Calculated properties

Li3P (space group #191)
functional: DFT (PBE)
volume of the unit cell (Z = 1): 78.83 Å³

Li2CuFeF6 (space group P1)
functional: r²SCAN+U
volume of the unit cell: 105.2 Å³
number of atoms in the cell: 10
volume per atom: 10.52 Å³

CdNbO6Ta (space group #143)
functional: r2SCAN meta-GGA
volume of the unit cell: 114.8 Å³
number of formula units Z: 1

CoTaTiW (space group #216)
functional: r²SCAN+rVV10
volume of the unit cell: 237.1 Å³
number of atoms in the cell: 16

ZnAlSbTe (space group Pmn21)
functional: r²SCAN+rVV10
volume of the unit cell: 229.2 Å³
number of atoms in the cell: 8

LaAuSb2 (space group P4/nmm)
functional: DFT (PBEsol)
volume of the unit cell (Z = 2): 202.3 Å³
volume per atom: 25.29 Å³

KLiO2Zn (space group #12)
functional: MACE-MPA-0 (machine-learned potential)
volume of the unit cell (20 atoms): 268.9 Å³

Cd2O4Sn (space group #55)
functional: MACE-MPA-0 (machine-learned potential)
volume of the unit cell (Z = 2): 184.8 Å³
volume per atom: 13.20 Å³